Calculated properties

- Bi3SbSeTe5 (Cm): DFT-PBE volume of the conventional unit cell (Z = 2) 706.6 Å³, volume per atom 35.33 Å³